1. AuCuIn2Se2Te2 (C2): r2SCAN meta-GGA cell volume V 461.8 Å³, number of formula units Z 2, volume per atom 28.86 Å³
2. Cs2PbF6 (P-3m1): r2SCAN meta-GGA volume of the conventional unit cell 179.0 Å³, number of atoms in the cell 9
3. ordered Al0.25In0.75P (P-43m): CHGNet 0.3.0 (machine-learned potential) cell volume V (8 atoms) 195.9 Å³, volume per atom 24.49 Å³
4. InB4P4Sb (I-4): r2SCAN meta-GGA unit cell volume (Z = 2) 301.0 Å³